DFT results

Q: What does r2SCAN+rVV10 give for triclinic C<sub>21</sub>H<sub>25</sub>NO<sub>6</sub> in P1, triclinic?
A: The per-atom electron population of the occupied C(2p) states is 2.8, the occupied C 2p band center relative to the valence band maximum is -4.45 eV, the per-atom electron population of the occupied H(1s) states is 0.7, the occupied H 1s band center relative to the valence band maximum is -5.13 eV, the per-atom electron population of the occupied O(2p) states is 4.4 and the occupied O 2p band center relative to the valence band maximum is -3.64 eV.

Task: estimate the DFT-r2SCAN result for monoclinic Ca<sub>2</sub>O<sub>7</sub>Te<sub>2</sub> in Cm, monoclinic.
Answer: per-atom electron population of the occupied Te(5s) states 1.0, occupied Te 5s band center relative to the valence band maximum -8.56 eV, per-atom electron population of the occupied Te(5p) states 1.6, occupied Te 5p band center relative to the valence band maximum -4.46 eV, per-atom electron population of the occupied O(2p) states 5.1 and occupied O 2p band center relative to the valence band maximum -2.29 eV

Task: estimate the r2SCAN+rVV10 result for K6OBr2Cl2 in C2/m.
Answer: per-atom electron population of the occupied Cl(3p) states 5.8 and occupied Cl 3p band center relative to the valence band maximum -3.52 eV

Q: What does DFT-r2SCAN give for monoclinic CaN<sub>4</sub>Y<sub>2</sub>Zr in P2/m, monoclinic?
A: The per-atom electron population of the occupied Y(4d) states is 1.5, the yttrium 4d band centre (filled states only, Fermi level at zero) is -2.35 eV, the per-atom electron population of the occupied Zr(4d) states is 2.1, the zirconium 4d band centre (filled states only, Fermi level at zero) is -2.75 eV, the per-atom electron population of the occupied N(2p) states is 4.3 and the nitrogen 2p band centre (filled states only, Fermi level at zero) is -2.15 eV.

Q: What does DFT-r2SCAN give for monoclinic B<sub>5</sub>CdO<sub>10</sub>Sm in P2<sub>1</sub>/c, monoclinic?
A: The per-atom electron population of the occupied O(2p) states is 4.9 and the occupied O 2p band center relative to the valence band maximum is -3.04 eV.

Q: What does DFT-r2SCAN give for monoclinic ordered Au<sub>3</sub>In<sub>1.5</sub>Al<sub>0.5</sub> in P2<sub>1</sub>/m, monoclinic?
A: The per-atom electron population of the occupied Al(3p) states is 2.4 and the aluminum 3p band centre (filled states only, Fermi level at zero) is -4.64 eV.

Task: estimate the r2SCAN+U result for monoclinic NiO<sub>4</sub>V in C2/m, monoclinic.
Answer: per-atom electron population of the occupied Ni(3d) states 8.0, nickel 3d band centre (filled states only, Fermi level at zero) -3.47 eV, per-atom electron population of the occupied V(3d) states 2.9, vanadium 3d band centre (filled states only, Fermi level at zero) -3.76 eV, per-atom electron population of the occupied O(2p) states 4.8 and oxygen 2p band centre (filled states only, Fermi level at zero) -3.10 eV

Task: estimate the DFT-r2SCAN result for A15 SnZr<sub>3</sub> in Pm-3n, cubic.
Answer: per-atom electron population of the occupied Zr(4d) states 3.1, zirconium 4d band centre (filled states only, Fermi level at zero) -1.51 eV, per-atom electron population of the occupied Sn(5s) states 1.3, tin 5s band centre (filled states only, Fermi level at zero) -8.11 eV, per-atom electron population of the occupied Sn(5p) states 3.1 and tin 5p band centre (filled states only, Fermi level at zero) -2.94 eV

Q: What does r2SCAN+U+rVV10 give for monoclinic Cl<sub>8</sub>HgMn<sub>2</sub>Sn in P2/m, monoclinic?
A: The per-atom electron population of the occupied Sn(5p) states is 1.3, the per-atom electron population of the occupied Cl(3p) states is 5.6 and the occupied Cl 3p band center relative to the valence band maximum is -2.98 eV.

Task: estimate the DFT-r2SCAN result for orthorhombic InPt<sub>6</sub>Sc<sub>5</sub> in Immm, orthorhombic.
Answer: per-atom electron population of the occupied Sc(3d) states 1.8, scandium 3d band centre (filled states only, Fermi level at zero) -3.08 eV, per-atom electron population of the occupied Pt(5d) states 9.0, platinum 5d band centre (filled states only, Fermi level at zero) -3.68 eV, per-atom electron population of the occupied In(5s) states 1.2 and indium 5s band centre (filled states only, Fermi level at zero) -6.38 eV

Task: estimate the r2SCAN+U result for Rb3NpF8 in I4/mmm.
Answer: per-atom electron population of the occupied F(2p) states 5.5 and occupied F 2p band center relative to the valence band maximum -2.24 eV

Task: estimate the r2SCAN+U result for monoclinic BaMn<sub>2</sub>O<sub>10</sub>Si<sub>2</sub>Ti in P2<sub>1</sub>/m, monoclinic.
Answer: per-atom electron population of the occupied Ba(5p) states 5.9, occupied Ba 5p band center relative to the valence band maximum -11.03 eV, per-atom electron population of the occupied Mn(3d) states 4.9, occupied Mn 3d band center relative to the valence band maximum -3.49 eV, per-atom electron population of the occupied Ti(3d) states 2.0 and occupied Ti 3d band center relative to the valence band maximum -3.36 eV

Q: What does DFT-r2SCAN give for orthorhombic Al<sub>2</sub>BaGaMg in Imm2, orthorhombic?
A: The per-atom electron population of the occupied Ba(5p) states is 5.9, the barium 5p band centre (filled states only, Fermi level at zero) is -13.42 eV, the per-atom electron population of the occupied Ga(4s) states is 1.3, the gallium 4s band centre (filled states only, Fermi level at zero) is -6.34 eV, the per-atom electron population of the occupied Ga(4p) states is 2.9 and the gallium 4p band centre (filled states only, Fermi level at zero) is -2.06 eV.

Task: estimate the DFT-r2SCAN result for GdY2Mg3Ru2Pt in Amm2.
Answer: per-atom electron population of the occupied Gd(5d) states 2.3, gadolinium 5d band centre (filled states only, Fermi level at zero) -2.07 eV, per-atom electron population of the occupied Gd(4f) states 7.1, gadolinium 4f band centre (filled states only, Fermi level at zero) -4.93 eV, per-atom electron population of the occupied Y(4d) states 2.1 and yttrium 4d band centre (filled states only, Fermi level at zero) -2.00 eV

Q: What does DFT-r2SCAN give for Ta6MnRu5 in Immm?
A: The per-atom electron population of the occupied Ta(5d) states is 3.8, the tantalum 5d band centre (filled states only, Fermi level at zero) is -3.46 eV, the per-atom electron population of the occupied Mn(3d) states is 5.9, the manganese 3d band centre (filled states only, Fermi level at zero) is -2.05 eV, the per-atom electron population of the occupied Ru(4d) states is 7.3 and the ruthenium 4d band centre (filled states only, Fermi level at zero) is -3.66 eV.

Task: estimate the r2SCAN+rVV10 result for orthorhombic AsBaMgPSr in Cmc2<sub>1</sub>, orthorhombic.
Answer: per-atom electron population of the occupied Ba(5p) states 6.0, occupied Ba 5p band center relative to the valence band maximum -12.87 eV, per-atom electron population of the occupied As(4s) states 1.8, occupied As 4s band center relative to the valence band maximum -9.43 eV, per-atom electron population of the occupied As(4p) states 5.0 and occupied As 4p band center relative to the valence band maximum -1.29 eV